Crystal  Symmetry  System  Method  Result
CrInNa₂Se₄  P2/m  -  r²SCAN  mean atomic volume 22.5 Å³ per atom
CdZnTeS  R3m  -  HSE06+D3  mean atomic volume 25.9 Å³ per atom
C₂₄H₂₆Cl₂CoN₄O₁₆  P-1  -  r2SCAN+rVV10  C 2p orbital occupancy per atom 2.6; centroid of the occupied C 2p PDOS (E_VBM = 0) -5.73 eV; O 2p orbital occupancy per atom 4.6; centroid of the occupied O 2p PDOS (E_VBM = 0) -4.87 eV; Cl 3p orbital occupancy per atom 1.4; centroid of the occupied Cl 3p PDOS (E_VBM = 0) -9.27 eV
2H-gallium(II) sulfide  -  +2.25% uniaxial strain along [0001], other dimensions held  rev-vdW-DF2  energy relative to the unstrained structure 0.721 meV per atom; stress along the uniaxial loading direction (positive for tension) 0.670 GPa